Simulation summary

When hexagonal Mo2NbReS8 (#187) is calculated with rVV10, the magnetic moment per formula unit is 0.00 μB.

When B1 chromium nitride is calculated with PBE (remark: not the ground state), the magnetic moment is 2.75 μB/formula unit.

When Fe13O15 (P-1) is calculated with r2SCAN+U, the magnetic moment is 0.00 μB per formula unit.

We ran r2SCAN+U on tetragonal AlB5Mn4O12Te (#82) and found that its net moment is 0.00 μB/formula unit.

When triclinic Ca7MgO16Zn8 (#1) is calculated with r2SCANh, the net magnetic moment per f.u. is 0.00 μB.

We ran r²SCAN on trigonal Ba3MgO9V2 (#164) and found that its magnetic moment is 0.00 μB/formula unit.

When orthorhombic CaIn2Ni (#63) is calculated with r²SCAN, the net magnetisation is 0.00 μB per formula unit.

When orthorhombic copper metasilicate (#51) is calculated with PBEsol+SOC (remark: not the ground state), the net magnetic moment is 1.00 μB per formula unit.

When orthorhombic bismuth tungstate (#41) is calculated with r²SCAN, the net magnetisation is 0.00 μB per formula unit.

When monoclinic Lu2O11Te4 (#15) is calculated with r2SCAN+rVV10, the total magnetic moment is 0.00 μB per formula unit.

When Eu2Pd3AuGa4 (P-4m2) is calculated with r²SCAN (remark: the magnetic order is undecided), the net magnetic moment per f.u. is 0.00 μB.

We ran r2SCAN+rVV10 on Cs2ScZr5N8 (P-3m1) and found that its net moment is 0.00 μB/formula unit.

When orthorhombic CrH4Li2 (#74) is calculated with r²SCAN, the magnetic moment is 3.26 μB/formula unit.

We ran r²SCAN on rhombohedral Ga16Lu6Os6Si (#160) and found that its net magnetisation is 0.00 μB per formula unit.

We ran r²SCAN on monoclinic Ga4Ta11 (#10) and found that its net magnetic moment per f.u. is 0.00 μB.

We ran r²SCAN on cubic As3GeN4Sr12 (#204) and found that its magnetic moment is 0.00 μB/formula unit.